DFT results

[HSE] N in place of Si at the interface of CoSi2(001) on Si(001), with half a plane of Co, 1.69×10¹⁴ per cm² (remark: another sort of site lies lower; a lone dopant may differ; an idealized interface; the same calculation in r2SCAN failed its lab check): shift of the electron barrier (doped less clean) = -0.20 eV
[HSE] TaSi2(10-10)/Si(001) contact with Ge dopant atoms on interfacial Si sites, 1.12×10¹⁴ cm⁻² (remark: an idealized interface; the same calculation in r2SCAN failed its lab check): shift of the electron barrier (doped less clean) = -0.01 eV
[r²SCAN] Pt in place of Co at the interface of CoSi2(001) on Si(001), sevenfold, 0.84×10¹⁴ per cm² (remark: an idealized interface; this method failed its lab check): shift of the electron barrier (doped less clean) = -0.03 eV
[r²SCAN] S_Si at the C54-TiSi2(010)/Si(001) interface, 0.67×10¹⁴ cm⁻² (remark: an idealized interface; this method failed its lab check): shift of the electron barrier (doped less clean) = -0.01 eV